First-principles data

According to r2SCAN+rVV10 with HSE06 band edges, aluminum (111)/1L-WSi₂N₄ (remark: this method failed a lab check: a barrier's change between two contacts, against spectra) has an electron barrier of 0.800 eV and a hole barrier of 1.89 eV. According to r2SCAN+rVV10, without spin-orbit coupling, over all directions, inverse perovskite GeOSr₃ (Pnma) has a mean electron mass of 0.25 electron masses. At the r2SCAN+rVV10 level, NiPdSi₂ (Pmc2₁) shows a net moment of 0.00 μB per atom. According to r2SCAN meta-GGA, Ca3GaN3 (P63/m) (at 600 K) has a lattice thermal conductivity (a) of 3.5 W/(m K), a lattice thermal conductivity (b) of 3.5 W/(m K) and a lattice thermal conductivity (c) of 4.3 W/(m K). According to r2SCAN meta-GGA, Lu₇Ni₂Te₂ (Imm2) has a resistivity times mean free path along worst axis of 134 ×10⁻¹⁶ Ω m² and a spin polarisation of current of 9 %. At the r2SCAN meta-GGA level, Sc4MgCu3 (Pmmm) shows a calculated band gap of 0.00 eV. At the r2SCAN meta-GGA level, ZrIrIn (Pnma) shows a permittivity at 633 nm (ε1) of 2.1 and a permittivity at 633 nm (ε2) of 20. According to r2SCAN meta-GGA, palladium(II) diphosphate (Pd₂P₂O₇) (C2/m) has a shear modulus of 36.8 GPa, a Young's modulus of 95.4 GPa, a Poisson ratio of 0.29, a density of 4.60 g/cm³, a hydrostatic bulk modulus of 44.7 GPa and a universal anisotropy index of 15. At the r2SCAN+rVV10 level, C16H28Cl2Pt (P-1) shows a calculated least direct gap with spin-orbit coupling of 2.77 eV. According to HSE06 hybrid DFT, C₄MoV₃ (Pmm2) has a volume of 11.4 Å³ per atom. According to r2SCAN meta-GGA, La2PdCuGe4 (Amm2) has a nearest neighbours (Cu–Ge) of 2.39 Å, a nearest neighbours (Pd–Ge) of 2.48 Å and a nearest neighbours (La–Ge) of 3.22 Å. According to r2SCAN+rVV10 shifted to the HSE06 gap, Bi2SnS4 (C2/m) has a calculated onset above band gap of 0.17 eV, an onset of direct absorption at 10 per μm of 1.56 eV, a direct absorption at 589 nm of 43 per μm and an efficiency of an ideal solar cell 0.5 μm thick by direct absorption of 27.7 %.